Simulation summary

DFT-r2SCAN run on MoCo3 (R-3m) finished: calculated density = 10.00 g/cc, mean nearest-neighbor separation = 2.476 Å, unit-cell parameter a = 5.046 Å, unit-cell parameter c = 18.48 Å, mean distance d_avg of the 12 nearest atoms from the Mo site = 2.529 Å
MACE-MPA-0+D3(BJ) (machine-learned potential) run on Ga₂Al₃P₅ (Cm, monoclinic), -1.5% uniaxial strain along [100] finished: ΔE vs. the undeformed cell = 1.963 meV per atom, uniaxial stress (tension positive) = -2.069 GPa